First-principles data

r2SCAN+rVV10 gives SrAu2Bi4 (No. 65) a Sr-site Vzz of 2.94 ×10²¹ V/m², an asymmetry parameter η of the Sr EFG tensor of 0.10, an abs(CQ) for Sr of 21.7 MHz and a highest ν_NQR(Sr) of 3.61 MHz.
DD-r2SCANH with spin-orbit coupling gives RbYTe2 (P63/mmc) a minimum direct energy gap less the fundamental gap with the dielectric-dependent hybrid DD-r²SCANH of 0.88 eV.
r2SCAN+rVV10 predicts that BaSrVS4 (P21/m) has a shortest V–S distance of 2.19 Å, a shortest Sr–S distance of 2.99 Å and a shortest Ba–S distance of 3.16 Å.
sX-LDA predicts that a (110)-oriented Rb2PtH6 surface (No. 225) (slab thickness = 11.9 Å) has a surface electron affinity of 1.74 eV.
r2SCAN+rVV10 gives the Be–Cd antisite pair in Cd3BeTe4 (No. 121) (charge: 0) a site-exchange energy for two neighboring atoms of 0.22 eV.
DFT (r2SCAN) predicts that SrAg2InF8 (P-1) has an elastic stiffness constant C24 of 6.8 GPa, an elastic stiffness constant C25 of 1.1 GPa, an elastic stiffness constant C26 of -6.2 GPa, an elastic stiffness constant C34 of 12.5 GPa, an elastic stiffness constant C35 of -3.5 GPa and an elastic stiffness constant C36 of -6.4 GPa.
DFT (r2SCAN) gives NiPdAu2 (No. 123) an absorption cross section per particle volume (C_abs/V) for a small sphere immersed in water, 400 to 700 nm of 19 μm²/μm³ and an absorption cross section per particle volume (C_abs/V) for a small sphere immersed in water, 700 to 1350 nm of 3.7 μm²/μm³.
r2SCAN+SOC gives holes in Cu2AuSbS4 (No. 121) (remark: The undoped crystal's own electrons and holes change the coefficient by 10 μV/K or more up to 10²⁰ per cm³ at 300 K, up to 10²⁰ at 600 K and up to 10²¹ at 900 K, and the second set's often at heavier doping and lower temperature too. Those values hang on the overlap, and on giving electrons and holes the same relaxation time. r2SCAN can close a real gap. HSE06 gives these bands a gap of 0.34 eV) a S (900 K, doping 1e+18 cm⁻³) of 24 uV/K, a S (900 K, doping 1e+19 cm⁻³) of 28 uV/K, a S (900 K, doping 1e+20 cm⁻³) of 58 uV/K and a S (900 K, doping 1e+21 cm⁻³) of 135 uV/K.
hybrid DFT (HSE06) gives RbBaI3 (No. 148) a calculated bandgap energy of 5.09 eV.
hybrid DFT (HSE06) predicts that a (001)-oriented Sr2Fe2OSe2F2 surface (No. 139) (terminated by a half-occupied layer of Se, with Fe2O beneath, from the bulk band edges) has a VBM depth below vacuum of 6.96 eV.
WC gives VIrRhCo (Pmmm) a density of electronic states g(E) within roughly 0.2 eV on either side of the Fermi level of 0.628 states/eV per atom and an avg. Fermi velocity vF of 4.064 10⁵ m/s.
r2SCAN+rVV10 gives Ta2Bi2O (No. 2) an enthalpy of formation of -0.82 eV per atom.